Within HSE, tetragonal CrAlNiO₄ [P4₁] is found to have a maximum magnitude of the atomic-sphere moment μ(Cr) of 2.46 μ_B and a maximum magnitude of the atomic-sphere moment μ(Ni) of 1.68 μ_B.

A (110)-oriented film of InPd₂Zr (approximately 9 Å thick, with Cd on the outermost In sites) was studied in GGA-PBEsol, where its electron work function equals 4.11 eV.

tetragonal CuSrGe₃ [I4mm] was studied in MACE-MPA-0 (machine-learned potential), where its formation energy from the elements equals -0.32 eV atom⁻¹.

rhombohedral SiB [R3m] (cell parameters taken from AlB) was studied in HISS, where its electronic density of states near the Fermi level (within about 0.2 eV) equals 0.221 states/eV per atom and its average Fermi velocity equals 14.05 10⁵ m/s.

Within r²SCAN, tetragonal ZnMgGeO₄ [P4₁22] is found to have a size of the Zn NMR quadrupolar coupling CQ of 9.13 MHz, a position of the highest-frequency peak in the zinc NQR spectrum of 2.74 MHz, an EFG Vzz (Ge) of 0.26 ×10²¹ V/m², a quadrupole asymmetry parameter for germanium of 0.98, a size of the Ge NMR quadrupolar coupling CQ of 1.22 MHz and a position of the highest-frequency peak in the germanium NQR spectrum of 0.187 MHz.

Within MS2, rock-salt SrSe [Fm-3m] is found to have a bulk elastic modulus of 46 GPa. Experiment gives it a bulk modulus of 45 GPa.

Within r²SCAN + SOC, electrons in TlPbI3 [Cmcm] is found to have a Seebeck coefficient α for a doping density of 1e+18/cm³ at 900 K of -525 μV K⁻¹, a Seebeck coefficient α for a doping density of 1e+19/cm³ at 900 K of -330 μV K⁻¹, a Seebeck coefficient α for a doping density of 1e+20/cm³ at 900 K of -163 μV K⁻¹ and a Seebeck coefficient α for a doping density of 1e+21/cm³ at 900 K of -87 μV K⁻¹.

orthorhombic Sn₂BiYO₇ [Imma] was studied in r²SCAN, where its ΔE_hull equals 9 meV atom⁻¹, its E_coh equals 5.22 eV atom⁻¹, its D_calc equals 7.41 g/cm^3 and its ΔHf (incl. SOC) equals -2.180 eV atom⁻¹.

Within r²SCAN, Ra2NiN2 [I4/mmm] is found to have a net magnetization of 0.00 μB/atom.

Ag3NbTe4 [P-43m] was studied in r²SCAN+rVV10, where its bulk elastic modulus equals 23 GPa.

Within r²SCAN+rVV10 with HSE06 band edges, S at the O position (S_O) in beta-vanadium pentoxide [P2₁/m] (crystallographic site 2e, x/a = 0.68, y/b = 0.25, z/c = 0.0) (remark: further charges may be stable) is found to have a N_unpaired (q = +4) of 0.00, a N_unpaired (q = +2) of 0.00, a N_unpaired (q = +1) of 1 and a N_unpaired (q = 0) of 0.00.

Within r²SCAN with HSE06 band edges, La on Zn's site in La2Zn2O5 [Pnma] (site 4c at 0.04 0.25 0.95, in the growth that favours it most) is found to have a defect formation energy of the +1 charge state for EF at the valence band edge of 0.19 eV and a defect formation energy of the -1 charge state for EF at the valence band edge of 6.38 eV.